DFT results

[r²SCAN+rVV10] Li2InSbI6 (R-3, No. 148): electrons per atom (filled shells, I 5p) = 5.4, band centre from the valence band top (filled shells, I 5p) = -2.62 eV
[r²SCAN] CsHgZnF6 (Imma, No. 74): electrons per atom (filled shells, F 2p) = 5.7, band centre from the Fermi level (filled shells, F 2p) = -2.64 eV
[r²SCAN] Ir6Ga3Sn2B2 (P-62m): electrons per atom (filled shells, Ir 5d) = 8.0, band centre from the Fermi level (filled shells, Ir 5d) = -3.08 eV, electrons per atom (filled shells, Ga 4s) = 1.1, band centre from the Fermi level (filled shells, Ga 4s) = -6.80 eV, electrons per atom (filled shells, Ga 4p) = 2.0, band centre from the Fermi level (filled shells, Ga 4p) = -4.18 eV
[r²SCAN] NiPdPt2 (R-3m, No. 166): electrons per atom (filled shells, Ni 3d) = 8.6, band centre from the Fermi level (filled shells, Ni 3d) = -2.32 eV, electrons per atom (filled shells, Pd 4d) = 9.3, band centre from the Fermi level (filled shells, Pd 4d) = -2.48 eV, electrons per atom (filled shells, Pt 5d) = 9.0, band centre from the Fermi level (filled shells, Pt 5d) = -3.52 eV
[r²SCAN] Pd5B (Cm, No. 8): electrons per atom (filled shells, Pd 4d) = 9.2, band centre from the Fermi level (filled shells, Pd 4d) = -2.78 eV, electrons per atom (filled shells, B 2p) = 2.2, band centre from the Fermi level (filled shells, B 2p) = -4.96 eV
[r²SCAN] ScGa6Al2 (P21/c): electrons per atom (filled shells, Al 3p) = 1.9, band centre from the Fermi level (filled shells, Al 3p) = -4.21 eV
[r²SCAN] ordered Sn0.5Ge0.5 (P6_3mc, No. 186): electrons per atom (filled shells, Ge 4p) = 2.9, band centre from the Fermi level (filled shells, Ge 4p) = -3.33 eV
[r²SCAN+rVV10] DyScSb (P4/nmm, No. 129): electrons per atom (filled shells, Sb 5p) = 3.8, band centre from the Fermi level (filled shells, Sb 5p) = -3.25 eV